Calculated properties

Task: estimate the PET-MAD-S 1.6 (machine-learned potential) result for potassium cadmium tin sulfide (K2CdSnS4) (I-42m).
Answer: lowest ω_opt(Γ) (< 0 if imaginary) 67.15 1/cm

Task: estimate the SOGGA result for Fe6CoNi3 (Amm2).
Answer: ΔH_f 0.0 eV per atom